Computed values

## PdCuNiSn (F-43m)
DFT-PBE results
cell volume: 237.7 Å³
number of formula units Z: 4
volume per atom: 14.86 Å³

## CdGa2Se4 (cadmium gallium selenide) (P-42m)
SevenNet-l3i5 (machine-learned potential) results
cell volume V: 189.2 Å³
number of formula units Z: 1

## Ni6Al5Ge (Cmmm)
DFT-PBEsol results
conventional cell volume (24 atoms): 282.4 Å³
volume per atom: 11.76 Å³

## La3SmAl2 (Pmc2_1)
DFT (r2SCAN) results
unit-cell volume (12 atoms): 361.9 Å³
volume per atom: 30.16 Å³

## SnSiO4 (P2_1)
rigid-ion Morse (force field) results
remark: doubtful: it relaxed to a cell whose proportions differ from the given one's by over 8%
cell volume: 174.1 Å³
number of formula units Z: 2
volume per atom: 14.51 Å³

## MnCu2Al Heusler alloy
DFT-PBEsol results
cell volume V: 199.9 Å³
number of formula units Z: 4
volume per atom: 12.49 Å³

## NaPO3 (sodium metaphosphate) (C2)
hybrid DFT (HSE06) results
cell volume V: 269.4 Å³
number of atoms in the cell: 20

## WAu4 (I4/mmm)
DFT (r2SCAN) results
unit cell volume (Z = 2): 170.1 Å³

## double perovskite Ba2MnMoO6 (Fm-3m)
r²SCAN+U+rVV10 results
conventional cell volume: 545.2 Å³
number of atoms in the cell: 40

## TaSiC2 (P3m1)
SevenNet-0 (machine-learned potential) results
conventional cell volume (Z = 3): 146.3 Å³

## Ba2ZrGeO6 (Fm-3m)
DFT (r2SCAN) results
unit-cell volume: 529.9 Å³
number of formula units Z: 4

## Ni3PtCu12 (Im-3m)
DFT-PBEsol results
unit cell volume (Z = 2): 365.0 Å³

## CoPtNi2Si4 (P2_1/m)
PET-OMat-S (machine-learned potential) results
volume of the unit cell: 206.3 Å³
number of formula units Z: 2

## Hf2TiSe6 (P-31m)
r²SCAN+D3(BJ) results
volume of the unit cell (9 atoms): 217.3 Å³

## MnCu2Zn6 (C2/m)
DFT (r2SCAN) results
remark: not the ground state
volume of the conventional unit cell: 240.9 Å³
number of formula units Z: 2

## BiSb3S3Te3 (R3m)
PBE+D3(BJ) results
volume of the unit cell (hexagonal axes): 834.8 Å³
number of atoms in the cell: 30